Simulation summary

compound; space group; theory; atomic volume [Å^3/atom]
Ca2NiRuO6; C2/m; r²SCAN+U; 11.3
Ce2CoRu; Pmmn; DFT-r2SCAN; 20.9
Al4As4GaN; I-4; DFT-PBEsol; 19.5
AlGa2PdY; I-4m2; DFT-r2SCAN; 18.1
SSb; P-3m1; vdW-DF-cx; 24.9
RhPdIn2; P4/mmm; r²SCAN+rVV10; 16.7
Ba3Pd4Bi4; Pmmm; r²SCAN+rVV10; 28.9
MnS6Y3; Cmc2_1; DFT-r2SCAN; 22.9
Ta5Si3N; P63/mcm; DFT-r2SCAN; 14.3
Ge2Li2RaZn2; R-3m; DFT-r2SCAN; 21.3
MoNb6Pd; Cmmm; DFT-PBEsol; 16.8
Ba3Mg3Sr2; Immm; DFT-r2SCAN; 46.0
Na2CdI4; Cmmm; r²SCAN+D4; 36.1
Ca2GaRh2Sn3; Cm; DFT-r2SCAN; 21.4
CoGe2Zr; P4/nmm; DFT (LDA); 15.4
MgS4TeZn4; R3m; MACE-MPA-0 (machine-learned potential); 22.5